First-principles data

| Compound | Symmetry | Theory | Formation energy per atom [eV/atom] |
|---|---|---|---|
| Ag2ZnSiO4 | I-4 | r2SCAN meta-GGA | -1.60 |